Formula & Symmetry & Functional & Result \\
\hline
SrCaMnF$_6$ & P312 & r²SCAN+U & mean atoms-in-molecules (AIM) basin volume for Sr 17.1 Å^3; mean atoms-in-molecules (AIM) basin volume for Ca 12.2 Å^3; mean atoms-in-molecules (AIM) basin volume for Mn 10.2 Å^3; mean atoms-in-molecules (AIM) basin volume for F 16.7 Å^3 \\
C12H12CoN2O6V2 & P-1 & r²SCAN+rVV10 & mean atoms-in-molecules (AIM) basin volume for N 12.8 Å^3; mean atoms-in-molecules (AIM) basin volume for H 6.3 Å^3; mean atoms-in-molecules (AIM) basin volume for Co 10.2 Å^3; mean atoms-in-molecules (AIM) basin volume for V 7.8 Å^3; mean atoms-in-molecules (AIM) basin volume for C 10.1 Å^3; mean atoms-in-molecules (AIM) basin volume for O 17.5 Å^3 \\
W$_{10}$GeSi$_5$ & I422 & r²SCAN & mean atoms-in-molecules (AIM) basin volume for W 15.0 Å^3; mean atoms-in-molecules (AIM) basin volume for Ge 14.0 Å^3; mean atoms-in-molecules (AIM) basin volume for Si 13.3 Å^3 \\
Ca$_6$O$_5$F & C2/m & r²SCAN & mean atoms-in-molecules (AIM) basin volume for Ca 12.1 Å^3; mean atoms-in-molecules (AIM) basin volume for O 15.9 Å^3; mean atoms-in-molecules (AIM) basin volume for F 14.0 Å^3 \\
Y$_4$PdAu$_3$ & Pmm2 & r²SCAN & mean atoms-in-molecules (AIM) basin volume for Y 16.2 Å^3; mean atoms-in-molecules (AIM) basin volume for Pd 29.0 Å^3; mean atoms-in-molecules (AIM) basin volume for Au 31.4 Å^3 \\
CaLaPdGa & F$\bar{4}$3m & r²SCAN & mean atoms-in-molecules (AIM) basin volume for Ca 14.3 Å^3; mean atoms-in-molecules (AIM) basin volume for La 23.6 Å^3; mean atoms-in-molecules (AIM) basin volume for Pd 30.6 Å^3; mean atoms-in-molecules (AIM) basin volume for Ga 29.4 Å^3 \\
ZnMnSnF$_6$ & P$\bar{3}$1c & r²SCAN+U & mean atoms-in-molecules (AIM) basin volume for Zn 8.6 Å^3; mean atoms-in-molecules (AIM) basin volume for Mn 10.1 Å^3; mean atoms-in-molecules (AIM) basin volume for Sn 20.2 Å^3; mean atoms-in-molecules (AIM) basin volume for F 15.3 Å^3 \\
LiBa$_2$AlS$_4$ & P2$_1$/m & r²SCAN+rVV10 & mean atoms-in-molecules (AIM) basin volume for Li 3.6 Å^3; mean atoms-in-molecules (AIM) basin volume for Ba 26.4 Å^3; mean atoms-in-molecules (AIM) basin volume for Al 5.1 Å^3; mean atoms-in-molecules (AIM) basin volume for S 33.8 Å^3 \\
CaLaS$_2$ & P4/mmm & r²SCAN & mean atoms-in-molecules (AIM) basin volume for Ca 13.9 Å^3; mean atoms-in-molecules (AIM) basin volume for La 22.1 Å^3; mean atoms-in-molecules (AIM) basin volume for S 31.0 Å^3 \\
Cr$_2$AsSe & P$\bar{6}$m2 & r²SCAN & mean atoms-in-molecules (AIM) basin volume for Cr 11.6 Å^3; mean atoms-in-molecules (AIM) basin volume for As 24.0 Å^3; mean atoms-in-molecules (AIM) basin volume for Se 24.9 Å^3 \\
Mo$_2$TeSe$_3$ & Pm & r²SCAN+rVV10 & mean atoms-in-molecules (AIM) basin volume for Mo 13.9 Å^3; mean atoms-in-molecules (AIM) basin volume for Te 30.8 Å^3; mean atoms-in-molecules (AIM) basin volume for Se 25.6 Å^3 \\
HfZrGa$_6$ & P4/mmm & r²SCAN & mean atoms-in-molecules (AIM) basin volume for Hf 14.9 Å^3; mean atoms-in-molecules (AIM) basin volume for Zr 14.9 Å^3; mean atoms-in-molecules (AIM) basin volume for Ga 17.7 Å^3 \\
Y$_2$PdPt$_5$ & Pbam & r²SCAN & mean atoms-in-molecules (AIM) basin volume for Y 12.3 Å^3; mean atoms-in-molecules (AIM) basin volume for Pd 16.9 Å^3; mean atoms-in-molecules (AIM) basin volume for Pt 19.2 Å^3 \\
C$_8$H$_8$HoNO$_9$ & P$\bar{1}$ & r²SCAN+rVV10 & mean atoms-in-molecules (AIM) basin volume for N 14.1 Å^3; mean atoms-in-molecules (AIM) basin volume for H 3.4 Å^3; mean atoms-in-molecules (AIM) basin volume for Ho 12.4 Å^3; mean atoms-in-molecules (AIM) basin volume for C 8.1 Å^3; mean atoms-in-molecules (AIM) basin volume for O 15.6 Å^3 \\
Rh4Ir3Cu & C2/m & r²SCAN & mean atoms-in-molecules (AIM) basin volume for Rh 13.4 Å^3; mean atoms-in-molecules (AIM) basin volume for Ir 15.1 Å^3; mean atoms-in-molecules (AIM) basin volume for Cu 10.2 Å^3 \\
Be$_2$(BO$_3$)(OH)·H$_2$O & P1 & r²SCAN+rVV10 & mean atoms-in-molecules (AIM) basin volume for Be 1.3 Å^3; mean atoms-in-molecules (AIM) basin volume for H 1.7 Å^3; mean atoms-in-molecules (AIM) basin volume for B 1.7 Å^3; mean atoms-in-molecules (AIM) basin volume for O 15.6 Å^3 \\
Hf$_3$Co$_5$B$_2$ & P4/mbm & r²SCAN & mean atoms-in-molecules (AIM) basin volume for Hf 12.7 Å^3; mean atoms-in-molecules (AIM) basin volume for Co 13.3 Å^3; mean atoms-in-molecules (AIM) basin volume for B 8.8 Å^3 \\
CuAg$_2$Zn$_4$ & C2/m & r²SCAN & mean atoms-in-molecules (AIM) basin volume for Cu 13.5 Å^3; mean atoms-in-molecules (AIM) basin volume for Ag 18.2 Å^3; mean atoms-in-molecules (AIM) basin volume for Zn 13.8 Å^3 \\
VRh$_2$Pt & Amm2 & r²SCAN & mean atoms-in-molecules (AIM) basin volume for V 9.0 Å^3; mean atoms-in-molecules (AIM) basin volume for Rh 14.7 Å^3; mean atoms-in-molecules (AIM) basin volume for Pt 16.7 Å^3 \\
La$_2$Cu$_3$ZnGe$_4$ & P$\bar{4}$m2 & r²SCAN & mean atoms-in-molecules (AIM) basin volume for La 21.6 Å^3; mean atoms-in-molecules (AIM) basin volume for Cu 14.9 Å^3; mean atoms-in-molecules (AIM) basin volume for Zn 15.0 Å^3; mean atoms-in-molecules (AIM) basin volume for Ge 20.2 Å^3 \\
Na2SnF4 & C2/c & r²SCAN & mean atoms-in-molecules (AIM) basin volume for Na 8.9 Å^3; mean atoms-in-molecules (AIM) basin volume for Sn 24.3 Å^3; mean atoms-in-molecules (AIM) basin volume for F 16.1 Å^3 \\
Tl$_4$Mn$_3$InF$_{12}$ & Im$\bar{3}$m & r²SCAN+U & mean atoms-in-molecules (AIM) basin volume for Tl 26.9 Å^3; mean atoms-in-molecules (AIM) basin volume for Mn 9.7 Å^3; mean atoms-in-molecules (AIM) basin volume for In 14.4 Å^3; mean atoms-in-molecules (AIM) basin volume for F 14.0 Å^3 \\
Sc$_4$RhIr$_3$ & I4/mmm & r²SCAN & mean atoms-in-molecules (AIM) basin volume for Sc 9.6 Å^3; mean atoms-in-molecules (AIM) basin volume for Rh 21.4 Å^3; mean atoms-in-molecules (AIM) basin volume for Ir 24.3 Å^3 \\
Ca$_3$VN$_3$ & Cmcm & r²SCAN & mean atoms-in-molecules (AIM) basin volume for Ca 13.1 Å^3; mean atoms-in-molecules (AIM) basin volume for V 15.9 Å^3; mean atoms-in-molecules (AIM) basin volume for N 18.5 Å^3 \\
LaMgAgZn & F$\bar{4}$3m & r²SCAN & mean atoms-in-molecules (AIM) basin volume for La 23.2 Å^3; mean atoms-in-molecules (AIM) basin volume for Mg 8.6 Å^3; mean atoms-in-molecules (AIM) basin volume for Ag 31.2 Å^3; mean atoms-in-molecules (AIM) basin volume for Zn 28.2 Å^3 \\
Ag$_3$Au$_2$Zn$_3$ & Pmmm & r²SCAN & mean atoms-in-molecules (AIM) basin volume for Ag 16.7 Å^3; mean atoms-in-molecules (AIM) basin volume for Au 20.4 Å^3; mean atoms-in-molecules (AIM) basin volume for Zn 12.5 Å^3 \\
mullite-type PrMn$_2$O$_5$ & - & r²SCAN+U & mean atoms-in-molecules (AIM) basin volume for Pr 16.2 Å^3; mean atoms-in-molecules (AIM) basin volume for Mn 8.0 Å^3; mean atoms-in-molecules (AIM) basin volume for O 12.5 Å^3 \\
PdAu2Bi2 & C2/m & r²SCAN & mean atoms-in-molecules (AIM) basin volume for Pd 18.0 Å^3; mean atoms-in-molecules (AIM) basin volume for Au 22.3 Å^3; mean atoms-in-molecules (AIM) basin volume for Bi 23.9 Å^3 \\
YNi6Sn6 & Immm & r²SCAN & mean atoms-in-molecules (AIM) basin volume for Y 15.1 Å^3; mean atoms-in-molecules (AIM) basin volume for Ni 13.5 Å^3; mean atoms-in-molecules (AIM) basin volume for Sn 19.9 Å^3 \\
LiSbAt$_4$ & C2/m & r²SCAN+rVV10 & mean atoms-in-molecules (AIM) basin volume for Li 4.3 Å^3; mean atoms-in-molecules (AIM) basin volume for Sb 25.1 Å^3; mean atoms-in-molecules (AIM) basin volume for At 50.7 Å^3 \\
Mo$_{12}$AlGe$_3$ & Pmmm & r²SCAN & mean atoms-in-molecules (AIM) basin volume for Mo 15.5 Å^3; mean atoms-in-molecules (AIM) basin volume for Al 8.0 Å^3; mean atoms-in-molecules (AIM) basin volume for Ge 15.4 Å^3 \\
C7H9FO3 & P212121 & r²SCAN+rVV10 & mean atoms-in-molecules (AIM) basin volume for C 8.2 Å^3; mean atoms-in-molecules (AIM) basin volume for H 5.5 Å^3; mean atoms-in-molecules (AIM) basin volume for O 15.8 Å^3; mean atoms-in-molecules (AIM) basin volume for F 16.2 Å^3 \\